Simulation summary

[DFT-r2SCAN] TaBa2N3 (C2/c): clamped-ion dielectric permittivity ε(∞) = 5.68, lattice contribution to the permittivity ε_latt = 12.9, refractive index = 2.38, linear birefringence = 0.060, sub-bandgap reflectance = 0.167, clamped-ion polarisability = 17.7 Å³ per formula unit
[r2SCAN and r2SCAN+rVV10] Ho2MgSe4 (Fd-3m): clamped-ion dielectric permittivity ε(∞) = 5.67, lattice contribution to the permittivity ε_latt = 6.87, refractive index = 2.38, linear birefringence = 0.000, sub-bandgap reflectance = 0.167, clamped-ion polarisability = 27.8 Å³ per formula unit
[DFT-HSE06] OsPr2NaO6 (P21/c): clamped-ion dielectric permittivity ε(∞) = 4.40, refractive index = 2.10, linear birefringence = 0.067, sub-bandgap reflectance = 0.126, clamped-ion polarisability = 16.8 Å³ per formula unit
[DFT-r2SCAN] Sn3Zn2O8 (C2/m): clamped-ion dielectric permittivity ε(∞) = 3.97, lattice contribution to the permittivity ε_latt = 5.80, refractive index = 1.99, linear birefringence = 0.158, sub-bandgap reflectance = 0.110, clamped-ion polarisability = 19.1 Å³ per formula unit
[DFT-HSE06] Sr2MnSn2O8 (C2/m): clamped-ion dielectric permittivity ε(∞) = 3.79, refractive index = 1.95, linear birefringence = 0.227, sub-bandgap reflectance = 0.103, clamped-ion polarisability = 20.9 Å³ per formula unit
[DFT-HSE06] NaSO2 (P2/c): clamped-ion dielectric permittivity ε(∞) = 2.77, refractive index = 1.67, linear birefringence = 0.316, sub-bandgap reflectance = 0.062, clamped-ion polarisability = 5.25 Å³ per formula unit
[DFT-HSE06] BaSrNb4O12 (P4/mmm): clamped-ion dielectric permittivity ε(∞) = 5.24, refractive index = 2.29, linear birefringence = 0.000, sub-bandgap reflectance = 0.153, clamped-ion polarisability = 35.1 Å³ per formula unit [expt.: Ba0.5Sr0.5Nb2O6 (alloy, P4bm): refractive index = 2.2734 (single crystal, at 632.8 nm, along c, 298 K), size of the birefringence = 0.039 (single crystal, at 632.8 nm, 298 K)]
[r2SCAN+U and HSE06] CoCaSr3O6 (R-3c): clamped-ion dielectric permittivity ε(∞) = 4.34, lattice contribution to the permittivity ε_latt = 9.14, refractive index = 2.08, linear birefringence = 0.053, sub-bandgap reflectance = 0.124, clamped-ion polarisability = 18.9 Å³ per formula unit